DFT results

When CaMg2B30C6N24 (space group P-3) is calculated with r2SCAN, the unit cell volume (Z = 1) is 598.5 Å³. When SrCI (space group C2/m, monoclinic) is calculated with r2SCAN+rVV10, the unit cell volume (Z = 4) is 378.2 Å³. We ran SevenNet-0 (machine-learned potential) on LaSc₂SbO₆ (space group R32, rhombohedral) and found that its unit cell volume (hexagonal axes, 30 atoms) is 404.4 Å³ and its volume per atom is 13.48 Å³. When the titanium ruthenium germanide Ti₄Ru₅Ge (space group P4/mmm, tetragonal) is calculated with r2SCAN, the unit cell volume is 142.2 Å³ and the number of formula units Z is 1. We ran r2SCAN+U on the strontium scandium chromium oxide Sr₂ScCrO₆ (space group C2/m, monoclinic) and found that its unit cell volume (Z = 2) is 241.2 Å³ and its volume per atom is 12.06 Å³. We ran PBEsol on Ni2CuAl (space group P4/mmm) and found that its unit cell volume (4 atoms) is 44.58 Å³. When TiPtSSe₃ (space group P3m1, trigonal) is calculated with r2SCAN+D3(BJ), the unit cell volume (Z = 1) is 127.8 Å³ and the volume per atom is 21.30 Å³. We ran r2SCAN+U on Co₂(AsO₄)(OH) (space group Pnnm, orthorhombic) and found that its unit cell volume is 433.4 Å³ and its number of formula units Z is 4.